Simulation summary

Within PET-MAD-S 1.6 (machine-learned potential), NbPt<sub>3</sub> [P4/mmm] is found to have a lowest optical-branch frequency at the BZ center (negative for an imaginary mode) of 77.95 cm⁻¹.
UNiAs<sub>2</sub> [P4/nmm] was studied in r2SCAN, where its EFG V<sub>zz</sub> (Ni) equals 2.52 ×10²¹ V/m², its EFG asymmetry (Ni) equals 0.12, its Ni quadrupolar coupling magnitude equals 9.87 MHz and its frequency of the uppermost Ni NQR line equals 4.94 MHz.
Within r2SCAN+rVV10, Cs<sub>3</sub>BiPu<sub>2</sub>Te<sub>6</sub> [C2/m] is found to have a net magnetization of 0.0 μB per atom.
Sr3NbV2O9 [P2] was studied in r2SCAN+U, where its mean Bader atomic volume of strontium equals 15.6 Å^3, its mean Bader atomic volume of niobium equals 8.6 Å^3, its mean Bader atomic volume of vanadium equals 7.1 Å^3 and its mean Bader atomic volume of oxygen equals 12.4 Å^3.
Within r2SCAN+U+rVV10, MnInBr<sub>2</sub>Cl [P2<sub>1</sub>/m] is found to have an electron mass parallel to the b-axis of 0.52 m0, an electron effective mass at 8° from [10−1] of 2.0 m0 and an electron effective mass at 10° from [101] of 2.6 m0.
Within r2SCAN, Hf10NbAlSb4 [I422] is found to have a bare intraband plasma frequency ħω_p of 2.49 eV, a minimum Drude plasma frequency over polarization directions of 1.96 eV, a lowest bulk plasmon energy of 18.18 eV, a solar absorptance of an opaque sample of 45 %, a VLT (10 nm film) of 25 % and a hyperbolic spectral bandwidth Δ(ħω) of 0.00 eV.
TaCu<sub>6</sub>Al [P4/mmm] was studied in PBEsol, where its lowest optical-branch frequency at the BZ center (negative for an imaginary mode) equals 94.35 cm⁻¹.
CdCoS2 [P-4m2] was studied in rVV10 (remark: not the ground state), where its atomic volume equals 21 Å^3/atom.